Computed values

| Crystal | Symmetry | Method | Result |
|---|---|---|---|
| Sc2RuSi2 | C2/m | r2SCAN | bare intraband plasma frequency ħω_p 2.03 eV; minimum unscreened plasma energy over polarizations 1.62 eV; first (lowest) plasmon energy 17.95 eV; fraction of incident sunlight absorbed by an opaque specimen 49 %; luminous transmittance of a 10 nm thick film 28 %; width of the energy range where the principal components of Re ε differ in sign 0.00 eV |
| Ni7AlAs2 | I4/mmm | r2SCAN | bare intraband plasma frequency ħω_p 4.33 eV; minimum unscreened plasma energy over polarizations 4.08 eV; first (lowest) plasmon energy 19.36 eV; plasmonic figure of merit −ε′/ε″ at 633 nm 0.50; fraction of incident sunlight absorbed by an opaque specimen 36 %; luminous transmittance of a 10 nm thick film 26 % |
| ZrPd2Zn2 | C2/m | r2SCAN | bare intraband plasma frequency ħω_p 4.37 eV; minimum unscreened plasma energy over polarizations 3.65 eV; first (lowest) plasmon energy 12.90 eV; plasmonic figure of merit −ε′/ε″ at 633 nm 0.06; fraction of incident sunlight absorbed by an opaque specimen 43 %; luminous transmittance of a 10 nm thick film 23 % |
| AuAgSrBa | Amm2, #38 | r2SCAN | bare intraband plasma frequency ħω_p 3.76 eV; minimum unscreened plasma energy over polarizations 3.00 eV; first (lowest) plasmon energy 7.61 eV; plasmonic figure of merit −ε′/ε″ at 633 nm 0.54; fraction of incident sunlight absorbed by an opaque specimen 43 %; luminous transmittance of a 10 nm thick film 47 % |
| ScMgSn2 | I4/mmm | r2SCAN | bare intraband plasma frequency ħω_p 5.31 eV; minimum unscreened plasma energy over polarizations 4.76 eV; first (lowest) plasmon energy 13.68 eV; plasmonic figure of merit −ε′/ε″ at 633 nm 0.11; fraction of incident sunlight absorbed by an opaque specimen 35 %; luminous transmittance of a 10 nm thick film 15 % |
| AgCaSr | C2/m, #12 | r2SCAN | bare intraband plasma frequency ħω_p 4.11 eV; minimum unscreened plasma energy over polarizations 3.97 eV; first (lowest) plasmon energy 7.60 eV; plasmonic figure of merit −ε′/ε″ at 633 nm 1.8; fraction of incident sunlight absorbed by an opaque specimen 31 %; luminous transmittance of a 10 nm thick film 61 % |
| In2RuNiLa6 | R-3, #148 | r2SCAN | bare intraband plasma frequency ħω_p 2.86 eV; first (lowest) plasmon energy 10.98 eV; plasmonic figure of merit −ε′/ε″ at 633 nm 0.11; fraction of incident sunlight absorbed by an opaque specimen 42 %; luminous transmittance of a 10 nm thick film 25 %; width of the energy range where the principal components of Re ε differ in sign 0.00 eV |
| Ti2V5Mo4 | C2/m | r2SCAN | bare intraband plasma frequency ħω_p 5.14 eV; minimum unscreened plasma energy over polarizations 4.24 eV; first (lowest) plasmon energy 10.97 eV; plasmonic figure of merit −ε′/ε″ at 633 nm 0.12; fraction of incident sunlight absorbed by an opaque specimen 34 %; luminous transmittance of a 10 nm thick film 16 % |
| Pd5Ge | Cmmm, #65 | r2SCAN | bare intraband plasma frequency ħω_p 4.45 eV; minimum unscreened plasma energy over polarizations 2.82 eV; plasmonic figure of merit −ε′/ε″ at 633 nm 0.47; fraction of incident sunlight absorbed by an opaque specimen 33 %; luminous transmittance of a 10 nm thick film 24 %; width of the energy range where the principal components of Re ε differ in sign 0.00 eV |
| Au3Nb2 | I4/mmm, #139 | r2SCAN | bare intraband plasma frequency ħω_p 6.30 eV; minimum unscreened plasma energy over polarizations 4.63 eV; first (lowest) plasmon energy 12.55 eV; plasmonic figure of merit −ε′/ε″ at 633 nm 0.38; fraction of incident sunlight absorbed by an opaque specimen 33 %; luminous transmittance of a 10 nm thick film 26 % |
| Pd4Sc3Ca | R-3m, #166 | r2SCAN | bare intraband plasma frequency ħω_p 5.37 eV; minimum unscreened plasma energy over polarizations 4.98 eV; first (lowest) plasmon energy 10.65 eV; plasmonic figure of merit −ε′/ε″ at 633 nm 0.81; fraction of incident sunlight absorbed by an opaque specimen 36 %; luminous transmittance of a 10 nm thick film 49 % |
| Ca8Rh2Sn | C2/m | r2SCAN | bare intraband plasma frequency ħω_p 2.20 eV; minimum unscreened plasma energy over polarizations 1.90 eV; first (lowest) plasmon energy 9.67 eV; plasmonic figure of merit −ε′/ε″ at 633 nm 0.20; fraction of incident sunlight absorbed by an opaque specimen 47 %; luminous transmittance of a 10 nm thick film 38 % |
| AlSc3O | P63/mmc, #194 | r2SCAN | bare intraband plasma frequency ħω_p 2.63 eV; minimum unscreened plasma energy over polarizations 2.48 eV; first (lowest) plasmon energy 13.37 eV; fraction of incident sunlight absorbed by an opaque specimen 50 %; luminous transmittance of a 10 nm thick film 30 %; width of the energy range where the principal components of Re ε differ in sign 0.00 eV |
| Ru4Ta3Zr | Pmmm, #47 | r2SCAN | bare intraband plasma frequency ħω_p 4.53 eV; minimum unscreened plasma energy over polarizations 3.87 eV; first (lowest) plasmon energy 15.68 eV; fraction of incident sunlight absorbed by an opaque specimen 42 %; luminous transmittance of a 10 nm thick film 21 %; width of the energy range where the principal components of Re ε differ in sign 0.00 eV |
| SnRhNiLaAs | P4/nmm, #129 | r2SCAN | bare intraband plasma frequency ħω_p 3.34 eV; minimum unscreened plasma energy over polarizations 2.70 eV; first (lowest) plasmon energy 14.59 eV; fraction of incident sunlight absorbed by an opaque specimen 46 %; luminous transmittance of a 10 nm thick film 28 %; width of the energy range where the principal components of Re ε differ in sign 0.00 eV |
| Au3Sb2 | Ibam, #72 | r2SCAN | bare intraband plasma frequency ħω_p 5.89 eV; minimum unscreened plasma energy over polarizations 4.79 eV; first (lowest) plasmon energy 10.33 eV; plasmonic figure of merit −ε′/ε″ at 633 nm 0.56; fraction of incident sunlight absorbed by an opaque specimen 28 %; luminous transmittance of a 10 nm thick film 20 % |